formula, symmetry, system, theory, remark, result
ZrPdSn, F-43m, -, DFT-r2SCAN, -, enthalpy of formation -0.86 eV atom⁻¹
trigonal AuPt2Te3, "P-3m1, trigonal", -, DFT-r2SCAN, -, real dielectric function ε1(633 nm) -4.2; absorptive part ε2 of the complex permittivity for 633 nm light 33
triclinic CsH2I3, "P-1, triclinic", -, r2SCAN+rVV10, -, mean atomic volume 34.6 Å³ per atom
rhombohedral CdInSbTe, "R3m, rhombohedral", V_{Te}, r2SCAN+rVV10 with HSE06 band edges, further charges may be stable, (0/+2) defect level above the top of the valence band 0.24 eV; (0/+2) defect level below the bottom of the conduction band 0.57 eV
tetragonal CaIn2Mg4, "P42/mnm, tetragonal", -, DFT-r2SCAN, -, "ε″ (interband, 3 eV) 9.0; ε″ (interband, 5 eV) 2.8"
monoclinic AlS5Y6, "C2/m, monoclinic", -, DFT-r2SCAN, -, elastic constant C44 71.6 GPa; elastic constant C55 71.7 GPa; elastic constant C66 53.7 GPa; elastic constant C15 -23.8 GPa; elastic constant C25 23.3 GPa; elastic constant C35 0.6 GPa
film of V(110) on MgTiO3(10−14) (ilmenite structure), -, -, r2SCAN+rVV10, this method failed a lab check: a work of adhesion's change between two substrates, ideal work of separation (W_sep) 2.45 J/m2; interfacial work of adhesion (bounded above by 2γ of the metal) 2.45 J/m2; wetting angle 99.4 deg
Cu2BeSiTe4, I-42m, "temperature: 300, mass of: Be, mass: 112.4", "Boltzmann equation in r2SCAN+rVV10, with Be's mass set to 112.4", -, "r2SCAN Boltzmann-transport lattice thermal conductivity κ_lat at 300 K, averaged over x, y and z, with the mass of one element artificially changed 10.02 W/m-K; lattice thermal conductivity along the most conductive direction at 300 K (BTE, r2SCAN, atomic mass of one element changed) 10.50 W/m-K; lowest directional κL at 300 K (r2SCAN, phonon BTE, mass of one element altered) 9.06 W/m-K; ratio of maximum to minimum directional lattice thermal conductivity at 300 K from the Boltzmann transport equation with r2SCAN and an altered atomic mass for one element 1.16; κ_lat (avg., isotopically pure, 300 K, r2SCAN-BTE, mass of one element modified) 10.25 W/m-K; average frequency-normalised phonon broadening at 300 K from Boltzmann transport in r2SCAN with a modified mass for one element 0.92 %"
1L-ZrSe2 in contact with Au(100), -, -, r2SCAN+rVV10, -, Wad (unrelaxed) 0.722 J/m2; vertical separation dz at the interface 2.627 angstrom; work function Φ of the contact 5.178 eV; VL shift on addition of the two-dimensional layer -0.059 eV
tetragonal RhSiZr4, "I422, tetragonal", -, DFT-r2SCAN, -, width of the energy range where the principal components of Re ε differ in sign 0.00 eV; mean imaginary dielectric constant ε₂ due to interband transitions at wavelengths of 800 to 2500 nm 56
triclinic C18H14N2O6, "P-1, triclinic", -, r2SCAN+rVV10, -, average atomic basin volume of carbon from Bader analysis 9.3 Å3; average atomic basin volume of hydrogen from Bader analysis 6.2 Å3; average atomic basin volume of oxygen from Bader analysis 15.3 Å3; average atomic basin volume of nitrogen from Bader analysis 11.9 Å3
monoclinic Au3Mg2Pd2, "C2/m, monoclinic", -, DFT-r2SCAN, -, number of electrons in occupied 4d states per Pd atom 9.6; barycentre of the filled part of the Pd 4d band referenced to the Fermi energy -2.51 eV; number of electrons in occupied 5d states per Au atom 9.8; barycentre of the filled part of the Au 5d band referenced to the Fermi energy -4.65 eV
Ba(AsF6)F, P-1, -, DFT-r2SCAN, -, K/μ 1.94; longitudinal wave velocity 3.39 km s⁻¹; transverse sound velocity 1.87 km s⁻¹; average elastic wave velocity vm 2.08 km s⁻¹; Debye temperature θD 257 K; minimum phonon thermal conductivity 0.68 W/m-K
trigonal Ag2Br9Cs3U, "P-3m1, trigonal", -, r2SCAN+U, -, conduction-band effective mass parallel to the ab plane 6.8 m₀; me* along c 38 m₀
tetragonal Al4PtSi2Sr, "P4/mmm, tetragonal", spin-orbit: if heavy, "Ziman's formula (on r2SCAN's electron-phonon coupling, with PBEsol's spin-orbit correction)", -, "phonon-limited TCR at 300 K (r2SCAN, including any SOC correction) 0.392 % per K"
cubic Hf4Pd7Zn4, "P-43m, cubic", -, DFT-r2SCAN, -, mass per unit volume 11.43 g cm⁻³; formation energy with respect to competing phases 81 meV/atom; cohesion energy 4.60 eV atom⁻¹; DOS at the Fermi level 0.59 per eV per atom
tetragonal HgPt, "P4/mmm, tetragonal", "(110) face, 4.2 Å film", WC, -, calculated band gap Eg 0.00 eV
orthorhombic BaCaMnS3, "Cmcm, orthorhombic", -, r2SCAN+rVV10, has imaginary modes; without LO-TO splitting, ω_max(Γ) 330 cm-1
tetragonal Nb11O12V, "I4/mmm, tetragonal", -, "r2SCAN+U, with independent particles", -, optical constant k of the film at 365 nm 2.38; Re(ñ) of the film at 365 nm 1.85
orthorhombic Ni4Si4Zr3, "Immm, orthorhombic", "neutral V_{Zr} (12-fold site), 33-atom cell", HISS, -, DOS within ~0.4 eV of EF 0.331 states/eV per atom
LaLi3Al2, P6/mmm, -, HSE12s, without LO-TO splitting, ω_max(Γ) 448 cm-1
tetragonal gadolinium nickel borocarbide, "I4/mmm, tetragonal", -, DFT-r2SCAN, -, mean Bader charge on gadolinium atoms 1.72 e; mean Bader charge on nickel atoms -0.13 e; mean Bader charge on boron atoms 0.48 e; mean Bader charge on carbon atoms -2.42 e
cubic AgCaLaZn, "F-43m, cubic", -, DFT-r2SCAN, -, real dielectric function ε1(633 nm) -3.1; absorptive part ε2 of the complex permittivity for 633 nm light 13
CdSiAsP, Cc, As on Si's site, r2SCAN with HSE06 band edges, -, "zero-phonon line (ZPL) for hole capture at q = 0 1.15 eV; E_rel (h⁺ capture at q = 0) 0.16 eV; mean energy of the phonons coupled to hole capture by a centre of charge 0 33 meV; Huang–Rhys factor (lower bound) for hole capture in the 0 charge state 4.7; classical barrier height Eb for nonradiative h⁺ capture at q = 0 1.55 eV; Eem (radiative h⁺ capture, initial charge 0) 0.99 eV"